DFT results

| Crystal | Space group | Case | Theory | Result |
|---|---|---|---|---|
| TbLuCu₂O₂Se₂ | P4mm | - | r2SCAN | mh (∥ ab) 0.61 mₑ; effective mass of holes in the c direction 3.1 mₑ |
| CaCl2 | Pbcn | - | r²SCAN+rVV10 | main component Vzz of the EFG tensor at Ca -0.36 ×10²¹ V/m²; EFG asymmetry parameter η at the Ca site 0.22; modulus of the calcium nuclear quadrupole coupling e²Qq/h 0.352 MHz; highest zero-field quadrupole resonance frequency of the Ca nuclei 0.075 MHz; main component Vzz of the EFG tensor at Cl -4.31 ×10²¹ V/m²; EFG asymmetry parameter η at the Cl site 0.50 |
| HfF₄ | P2₁/c | for T = 300 K | r2SCAN | cubic anharmonic force as a percentage of the harmonic force at classical thermal displacements 15; percent 4-phonon contribution to τ⁻¹ of heat-carrying phonons 5; percentage contribution of tunneling to thermal conductivity 9 |
| Rb2Cd2BiAs | P4mm | - | r²SCAN+rVV10 | DOS effective mass md* of the conduction band 0.37 mₑ; 300 K effective density of conduction-band states NC 5.5e+18 cm^-3; E_CB2 − E_CB1 0.06 eV; hole effective mass 0.34 mₑ; density-of-states mass md* for holes 1.6 mₑ; effective valence band density of states (300 K) 5.1e+19 cm^-3 |